At the r2SCAN+rVV10 level, a film of Nd(0001) on Nb(110) shows an interfacial work of separation of 2.78 J/m², a shortest distance across the interface of 2.92 angstrom and a contact potential difference Φ(film) − Φ(substrate) of -1.36 eV.

According to r2SCAN+rVV10 shifted to the HSE06 gap, K2LaBiS4 in P2/m has a refractive index in the long-wavelength limit of 2.43, an ε∞ of 5.89, a n(589 nm) of 2.61, a long-wavelength birefringence of 0.200, a Δn(589 nm) of 0.275 and a νd of 9.8.

At the r2SCAN+U level, BaNiAtO₆ in C2, No. 5 (at 600 K) shows a phonon frequency below which 50% of the heat is carried for a grain size of 100 nm of 59 cm^-1 and a phonon frequency below which 90% of the heat is carried for a grain size of 100 nm of 202 cm^-1.

According to r2SCAN+rVV10, paralaurionite (Pb(OH)Cl) has a magnitude of the Cl quadrupole coupling constant of 7.54 MHz and a Cl NQR frequency ν_NQR (highest line) of 4.03 MHz.

At the r²SCAN level, ZnMnCrS₄ in Imma, No. 74 (at 300 K) shows a median heat-carrier MFP of 100 nm, a median vg of heat-carrying phonons of 3.3 km/s and a τ_median of heat-conducting phonons of 30 ps.

At the r2SCAN + spin-orbit coupling level, monoclinic Y₄Al₂O₉ shows a magnitude of the valence-band spin splitting of 0.00 meV, a valence-band linear Rashba/Dresselhaus spin-splitting coefficient of 0.00 eV Å, a conduction band spin-splitting energy of 0.00 meV and a SOC-induced spin-splitting parameter α (conduction band) of 0.00 eV Å.

At the r²SCAN level, beta-cristobalite SiO₂ in I-42d, No. 122 (+2.4% biaxial strain in the (100) plane) (remark: doubtful: two programs disagree under PBEsol) shows a harmonic mean of the directional hole effective masses of 2.575 m0.

According to r2SCAN+rVV10, RhSbS₄ in C2/m, No. 12 (at 300 K) has a size of cubic forces relative to harmonic forces in per cent for classical thermal motion of 14, a Γ_4ph as a percentage of Γ_total for heat-carrying phonons of 4 and a tunnelling contribution as a percentage of thermal conductivity of 0.00.

At the r2SCAN and r2SCAN+rVV10 level, SrCaMgAsP in Cmc2₁, No. 36 (remark: signs depend on the cell's orientation) shows an electronic contribution to the electro-optic coefficient r33 of 0.70 pm/V, an electronic contribution to the electro-optic coefficient r23 of -0.59 pm/V, an electronic contribution to the electro-optic coefficient r42 of -0.58 pm/V, an electronic contribution to the electro-optic coefficient r13 of 0.37 pm/V and an electronic contribution to the electro-optic coefficient r51 of 0.36 pm/V.

According to r2SCAN+rVV10, MnSn2S3 in Pnma has an EFG Vzz (Mn) of 2.22 ×10²¹ V/m², a η of the EFG at Mn of 0.42, a magnitude of the Mn quadrupole coupling constant of 17.7 MHz and a Mn NQR frequency ν_NQR (highest line) of 5.14 MHz.

According to r²SCAN, La₃Zn₄Ga₄ in Immm, No. 71 has a g(EF) of 0.52 per eV per atom.

According to DD-RSH-CAM, an interstitial H atom in Zn₂SiO₄ phase II has a (+1/−1) transition level above the valence band of 5.62 eV and a (+1/−1) transition level below the conduction band of 1.20 eV.

According to r2SCAN with HSE06 band edges, a Co-for-Ca substitution in SrCaO₂ in I4₁/amd, No. 141 (in the growth that favours it most) has a formation energy with the Fermi level at midgap of 0.95 eV.

At the rVV10 level, In₃Ga₅Se₅S₃ in P3m1, No. 156 (at 3 GPa) shows a lowest Γ-point phonon frequency excluding acoustic modes (imaginary reported as negative) of 18.79 cm^-1.

According to HSE06, CoSn₂ in I4/mcm, No. 140 (+2.4% uniaxial strain along [100], other dimensions held) has a lowest Γ-point phonon frequency excluding acoustic modes (imaginary reported as negative) of 96.20 cm^-1.

At the r²SCAN level, RbPd₂As₂ in C2/m, No. 12 shows a bulk elastic modulus of 35 GPa.

According to r²SCAN, Lu₂Zn₁₇ in P6₃/mmc, No. 194 has a Bader volume averaged over Lu sites of 16.0 Å3 and a Bader volume averaged over Zn sites of 15.1 Å3.

According to r2SCAN+rVV10, P-3m1 Sc2C(0001) on I4mm Pb2ZrTiO6(100) [perovskite (110)] has a shortest distance across the interface of 2.07 angstrom and an interfacial dipole of 0.82 eV.

According to r²SCAN, Mg₂Pt₃In in P-3m1, No. 164 has a Pt 5d projected DOS at the Fermi level (states/eV per Pt atom) of 0.33, an In 5s projected DOS at the Fermi level (states/eV per In atom) of 0.080 and an In 5p projected DOS at the Fermi level (states/eV per In atom) of 0.40.

At the PBEsol level, YLuPAsO₈ in I-4m2, No. 119 shows a harmonic mean of the directional hole effective masses of 3.272 m0, a Voigt–Reuss–Hill shear modulus of 63.25 GPa, an isotropic Young's modulus in the Voigt–Reuss–Hill (VRH) scheme of 165.8 GPa, a C11 of 262.9 GPa and a C12 of 40.97 GPa.

At the r2SCAN+U level, NiWO4 in P2/c (at 600 K) shows a lattice contribution to the thermal conductivity of 4.5 W/mK, an isotopically pure lattice thermal conductivity of 4.5 W/mK, a lattice thermal conductivity at a grain size of 100 nm of 3.5 W/mK, a phonon thermal diffusivity of 1.3 mm²/s, an isochoric heat capacity per unit volume of 3.52 MJ/(m³ K) and a heat-capacity-weighted anharmonic linewidth (% of frequency) of 3.7.

At the r2SCAN+rVV10 level, a film of Ru₂B₃(10-10) on CdGeAs₂(101) shows a shortest distance across the interface of 2.04 angstrom and an interfacial dipole of 0.40 eV.

At the HSE06 level, an O monovacancy in a-Hf₀.₁₈₁₈Si₀.₁₈₁₈N₀.₁₈₁₈O₀.₄₅₄₅ (remark: this method missed its lab check in oxides; a learned potential made the glass; only 2 of 6 sites gave a value) shows a σ of the vertical level E − EV over sites, q = -1 → -2 of 0.28 eV.

At the r²SCAN level, Ca₂Ir₂InSn₃ (010) in Cm, No. 8 (top layer Ca₂Ir₂InSn₃, then Ca₂Ir₂InSn₃) shows a half the trace of the surface stress tensor (tensile positive) of 1.5 N/m.